Task: estimate the DFT-r2SCAN result for ordered BeTe0.5S0.5 [I-42d, No. 122].
Answer: hole polaron coupling constant (Froehlich alpha) 0.468, polaronic binding energy of a hole 34 meV and mean LO phonon frequency ωLO 71 meV

Q: What does r²SCAN+rVV10 and r²SCAN give for yttrium sesquiselenide [Fddd, No. 70]?
A: The hole polaron coupling constant (Froehlich alpha) is 1.66, the polaronic binding energy of a hole is 50 meV, the hole polaron effective mass is 1.0 m_e and the mean LO phonon frequency ωLO is 29 meV.

Q: What does DFT-r2SCAN give for Sr2Ca3P4 [P21/c, No. 14]?
A: The hole polaron coupling constant (Froehlich alpha) is 1.51, the polaronic binding energy of a hole is 48 meV, the hole polaron effective mass is 1.1 m_e and the mean LO phonon frequency ωLO is 31 meV.

Q: What does DFT-r2SCAN give for Ba3Sc2WO9 [P-3m1, No. 164]?
A: The hole polaron coupling constant (Froehlich alpha) is 3.82, the polaronic binding energy of a hole is 282 meV and the mean LO phonon frequency ωLO is 70 meV.

Q: What does DFT-r2SCAN give for LaYO2(CN2) [P3m1, No. 156]?
A: The hole polaron coupling constant (Froehlich alpha) is 5.72 and the mean LO phonon frequency ωLO is 62 meV.

Task: estimate the DFT-r2SCAN result for LaBiV2O8 [I-4m2, No. 119].
Answer: hole polaron coupling constant (Froehlich alpha) 5.13, polaronic binding energy of a hole 238 meV and mean LO phonon frequency ωLO 43 meV